r²SCAN gives FrReF6 [R-3m] an average Bader volume of Fr of 40.5 Å³, an average Bader volume of Re of 10.2 Å³ and an average Bader volume of F of 17.3 Å³. r²SCAN gives AgBC4N4 [P-43m] (uniaxial [001] strain of -1%) a lowest zone-center optical phonon frequency (negative if imaginary) of 36.64 cm-1, a mean clamped-ion dielectric constant of 2.437, a n_∞ (orientational average) of 1.561 and a Δn (n_e − n_o) of -0.006. r2SCAN with HSE06 band edges predicts that B vacancy in NdB3O6 [C2/c] (site 4e at 0 0.78 0.25, in the growth that favours it most) has a defect formation energy at mid-gap of 0.81 eV. r2SCAN+U gives In3V2F9 [R-3c] an EFG V_zz (In) of -4.90 ×10²¹ V/m², an EFG asymmetry (In) of 0.89, an In NQCC (absolute value) of 91.5 MHz, a highest In NQR frequency of 14.2 MHz, an EFG V_zz (V) of 8.05 ×10²¹ V/m² and an EFG asymmetry (V) of 0.00.